According to HSE06, Al8AsN7 in F-43m has a calculated E_gap of 0.94 eV.
According to MEAM (force field), tetragonal PtCu₃ in P4/nmm (under biaxial strain of +1.2% in the (001) plane) has an energy relative to the unstrained structure of 1.959 meV per atom and an avg. in-plane stress (+ = tension) of 2.024 GPa.